{"formula": "B3PAsSb", "sg": "P3m1", "xc": "PET-MAD-S 1.6 (machine-learned potential)", "polycrystalline shear modulus in the Voigt-Reuss-Hill approximation [GPa]": 110.8, "Hill-averaged Young's modulus [GPa]": 260.5, "elastic constant C11 [GPa]": 291.9, "elastic constant C12 [GPa]": 65.10, "elastic constant C13 [GPa]": 39.65, "elastic constant C33 [GPa]": 331.5}
{"formula": "ZrNbPd", "sg": "P4/nmm", "xc": "DFT (r2SCAN)", "small-sphere absorption in water over the 400–700 nm range [μm²/μm³]": 13, "small-sphere absorption in water over the 700–1350 nm range [μm²/μm³]": 4.6}
{"formula": "ternary skutterudite Rh2Ge3Se3", "case": "P_{Se} defect, Wyckoff position 18f (0.02, 0.19, 0.33), at the chemical potential limit most favorable to the defect", "xc": "r2SCAN with HSE06 band edges", "ΔEf(q = 0) with the Fermi energy at the VBM [eV]": 0.40, "ΔEf(q = -1) with the Fermi energy at the VBM [eV]": 0.40}
{"formula": "VMo2", "sg": "C2/m", "xc": "DFT (r2SCAN)", "unscreened free-carrier plasma energy ħω_p [eV]": 6.69, "lowest bare plasma energy over all polarisations [eV]": 6.38, "energy of the lowest plasmon mode [eV]": 11.15, "plasmonic FOM (−Re ε/Im ε) at 633 nm": 0.01, "solar-weighted absorptance of an optically thick sample [%]": 34, "light transmittance τv of a 10 nm layer [%]": 14}
{"formula": "Lu2InS", "sg": "R-3m", "xc": "DFT (r2SCAN)", "average DOS within approximately ±0.2 eV of the Fermi level [states/eV per atom]": 0.396, "average electron speed at the Fermi level [10⁵ m/s]": 5.544, "direction-averaged Drude plasma frequency [eV]": 4.233, "free-carrier plasma energy in the ab plane [eV]": 4.496, "c-axis Drude plasma frequency [eV]": 3.650, "⟨ρλ⟩ (orientational average) [10⁻¹⁶ Ω m²]": 17.82}
{"formula": "Sr2P2Se6", "sg": "P21/c", "case": "T = 600 K", "xc": "r2SCAN+rVV10", "phonon frequency below which 50% of the heat is carried for a grain size of 100 nm [cm⁻¹]": 32, "phonon frequency below which 90% of the heat is carried for a grain size of 100 nm [cm⁻¹]": 88}
{"formula": "SrPb4Se5", "sg": "R-3m", "xc": "Boltzmann equation in r2SCAN+rVV10", "wave-like tunneling fraction of the lattice thermal conductivity at 300 K from the Boltzmann transport equation with r2SCAN [%]": 32.21, "κL,max/κL,min at 300 K (r2SCAN, BTE)": 1.07, "worst-direction phonon thermal conductivity kph at 300 K (Boltzmann transport, r2SCAN) [W/m-K]": 0.94, "r2SCAN BTE mode-averaged phonon linewidth normalized by frequency at 300 K [%]": 6.85, "BTE-calculated mean phonon thermal conductivity κph at 300 K using the r²SCAN functional [W/m-K]": 0.99}
{"formula": "Mg2TiO4", "sg": "Pbam", "case": "Nb substituting for Ti, 1 in 4", "xc": "PBEsol+DMFT", "maximum PM-phase persistent d-shell moment [Bohr magnetons]": 0.096, "largest instantaneous d-shell moment m_inst [Bohr magnetons]": 1.328}
{"formula": "Li4PbNiO6", "sg": "C2", "xc": "r2SCAN+U", "energy offset between the first and second valence bands [eV]": 0.04}
{"formula": "ordered Si0.5Ge0.5O2", "sg": "P21/c", "case": "with the lattice vectors of TiGeO4", "xc": "DFT (r2SCAN)", "orientationally averaged effective hole mass (harmonic average) [mₑ]": 1.448}
{"formula": "GaAl3AsBi3", "sg": "P3m1", "case": "on the lattice of GaAl3AsSb3", "xc": "MACE-MPA-0 (machine-learned potential)", "remark": "without LO-TO splitting", "maximum zone-center phonon frequency (no LO-TO splitting) [cm⁻¹]": 352}
{"formula": "HgCd2S3", "sg": "Cmc21", "case": "V_{Hg} defect, growth conditions giving the lowest defect formation energy", "xc": "r2SCAN+rVV10 with HSE06 band edges", "remark": "further charges may be stable", "formation energy (EF = Eg/2) [eV]": 2.13}